Simulation summary

Ti$_{3}$Pt$_{2}$Ga (P4/mmm) by r2SCAN → net moment 0.00 μB per atom